[r²SCAN] Ba3Al2ZrO8 (No. 164): electron density of states mass = 4.6 m_e, effective density of conduction states at 300 K = 2.5e+20 per cm³, distance to the next conduction band = 0.00 eV, hole mass = 4.5 m_e, hole density of states mass = 5.5 m_e, effective density of valence states at 300 K = 3.3e+20 per cm³
[r2SCAN+U] CePaV2O8 (C2): effective density of valence states at 300 K = 3.6e+20 per cm³, distance to the next valence band of its spin = 0.24 eV, distance to the valence top of the other spin = 1.96 eV
[HSE06] substitutional N on Ge or Si sites at the Ge/Si(001) interface, 1.69×10¹⁴ per cm² (remark: another sort of site lies lower): energy relative to the main interface site (in place of Si, in the interior of Si) = 0.04 eV, energy relative to the main interface site (in place of Si, in the third atomic layer of Si) = 0.00 eV, energy relative to the main interface site (as an interstitial, in the interface) = -0.27 eV, energy relative to the main interface site (in place of Si, in the second atomic layer of Si) = 0.00 eV, energy relative to the main interface site (in place of Ge, in the interior of Ge) = 0.48 eV
[r²SCAN] Ag5Au4Zn2 (No. 10): calculated band gap = 0.00 eV
[r²SCAN] LaGaOS2 (Pca21), at 300 K: lattice thermal conductivity = 5.1 W/(m K), isotopically pure lattice thermal conductivity = 5.1 W/(m K), lattice thermal conductivity in 100 nm grains = 3.2 W/(m K), lattice thermal diffusivity = 2.8 mm²/s, isochoric heat capacity = 1.81 MJ/(m³ K), heat capacity weighted anharmonic linewidth percent of frequency = 1.4
[r²SCAN] Ti6Pt7Ga16 (No. 225): absorption of a small sphere in water (400 to 700 nm) = 12 μm²/μm³, absorption of a small sphere in water (700 to 1350 nm) = 4.3 μm²/μm³
[r²SCAN] ScAl2 (No. 65): resistivity times mean free path along worst axis = 22.2 ×10⁻¹⁶ Ω m²
[r²SCAN] Y4Al4O11 (No. 6): static dielectric constant = 19.3
[r2SCAN+rVV10] Gd3CBr5 (P-1): electron mass (at 13° from the normal to the bc plane) = 2.1 m_e, electron mass (at 2° from b) = 5.6 m_e, electron mass (at 2° from the normal to the ab plane) = 45 m_e
[r2SCAN+rVV10] Sr6Se5S (No. 12), at 600 K: frequency below which heat is carried (50%) = 59 cm-1, frequency below which heat is carried (90%) = 110 cm-1
[r2SCAN+U] ZnNiP2O7 (P-1): elastic constant (C44) = 55.9 GPa, elastic constant (C55) = 55.0 GPa, elastic constant (C66) = 62.7 GPa, elastic constant (C14) = -0.2 GPa, elastic constant (C15) = 6.2 GPa, elastic constant (C16) = 5.5 GPa
[r2SCAN+rVV10] Nd2SiS (No. 141), (0 0 1) facet: work function = 3.63 eV
[r²SCAN] PrPS (Pnma): bulk modulus = 78 GPa
[r²SCAN] Ti3TaNi2 (No. 123): field gradient Vzz (Ta) = 1.67 ×10²¹ V/m², field gradient's asymmetry (Ta) = 0.00, quadrupole coupling size (Ta) = 128 MHz, highest NQR line (Ta) = 27.4 MHz, field gradient Vzz (Ni) = -1.61 ×10²¹ V/m², field gradient's asymmetry (Ni) = 0.00
[r2SCAN with HSE06 band edges] CoSi on Ga2AsP(001) (remark: this method failed a lab check: a barrier's change between two contacts on one III–V crystal; this method failed a lab check: a barrier's change between two nitrides or other such compounds on Si or Ge): electron barrier = 1.08 eV, hole barrier = 0.72 eV
[rSCAN] W (tungsten) (No. 229), -1.5% uniaxial strain along [111]: density of states within about 0.2 eV of the Fermi level = 0.442 states/eV per atom, mean Fermi velocity = 8.273 10⁵ m/s
[HSE06+SOC] NaGe3P3 (No. 26), positive charge carriers (holes): Seebeck coefficient at 900 K (doping 1e+18 per cm³) = 703 μV/K, Seebeck coefficient at 900 K (doping 1e+19 per cm³) = 505 μV/K, Seebeck coefficient at 900 K (doping 1e+20 per cm³) = 307 μV/K, Seebeck coefficient at 900 K (doping 1e+21 per cm³) = 116 μV/K
[r2SCAN+SOC] C28H20N2O4 (P-1): r2SCAN gap with the coupling = 2.45 eV
[r2SCAN+rVV10] amorphous Al74Si18Y8 oxide (remark: a learned potential made the glass): density = 3.210 g/cm³, Young's modulus = 132.706 GPa, mean coordination of the cations = 4.628, mean bond length = 1.842 Å, formation energy = -3.217 eV/atom
[r²SCAN] Y4CS (No. 10): elastic constant (C44) = 44.6 GPa, elastic constant (C55) = 21.7 GPa, elastic constant (C66) = 24.9 GPa, elastic constant (C15) = 11.1 GPa, elastic constant (C25) = -6.0 GPa, elastic constant (C35) = -16.1 GPa
[r²SCAN] CaNi5Sb3 (Cmcm): interband ε2 (0.5 eV) = 68, interband ε2 (0.75 eV) = 47, interband ε2 (1 eV) = 37, interband ε2 (1.25 eV) = 27, interband ε2 (1.5 eV) = 19, interband ε2 (2 eV) = 14
[r2SCAN+rVV10 with HSE06 band edges] AgCuCdSnSe4 (I-4), Ag on Cd's site, in the growth that favours it most: formation energy with Fermi level at valence band top (charge 0) = 0.62 eV, formation energy with Fermi level at valence band top (charge -1) = 0.67 eV
[r2SCAN+rVV10] Sr3La2PuTe6 (No. 12): electrons per atom (filled shells, Te 5s) = 1.7, band centre from the Fermi level (filled shells, Te 5s) = -12.11 eV, electrons per atom (filled shells, Te 5p) = 4.8, band centre from the Fermi level (filled shells, Te 5p) = -3.75 eV
[r²SCAN] V2RhIr5 (No. 38): nearest neighbours (V–Ir) = 2.66 Å, nearest neighbours (V–Rh) = 2.66 Å
[MN15-L] W2Pt2AlCu (No. 99), 1 + 1 superlattice: density of states within about 0.4 eV of the Fermi level = 0.541 states/eV per atom
[r2SCAN+rVV10] RbPdTe (No. 12): mean Bader charge (Rb) = 0.78 e, mean Bader charge (Pd) = -0.29 e, mean Bader charge (Te) = -0.48 e
[PBEsol] RuPd4PtSi3 (Amm2): density of states within about 0.2 eV of the Fermi level = 0.402 states/eV per atom, shear modulus (Hill average) = 63.22 GPa, Young's modulus (Hill average) = 172.0 GPa, Poisson's ratio (Hill average) = 0.360, longitudinal speed of sound in a polycrystal = 5.221 km/s, transverse speed of sound in a polycrystal = 2.439 km/s
[r²SCAN] MgNi5Ge3 (No. 193): density = 7.98 g/cm³, cohesive energy = 4.24 eV/atom, states at Fermi level = 0.541 per eV per atom
[r²SCAN] MgPo(BO3)2 (R-3): electron mass (in the ab plane) = 1.6 m_e, electron mass (along c) = 4.2 m_e
[r²SCAN] Ba5Pd2Au5 (No. 12): volume = 30.2 Å³ per atom
[r2SCAN+rVV10] SrCaAuAs (No. 216), at 300 K: median free path (heat carriers) = 5.4 nm, median speed (heat carriers) = 1.7 km/s, median lifetime (heat carriers) = 3.4 ps
[r2SCAN+rVV10] NaHAt (No. 2): field gradient Vzz (Na) = 0.16 ×10²¹ V/m², field gradient's asymmetry (Na) = 0.52, quadrupole coupling size (Na) = 0.402 MHz, highest NQR line (Na) = 0.210 MHz, field gradient Vzz (H) = 3.18 ×10²¹ V/m², field gradient's asymmetry (H) = 0.00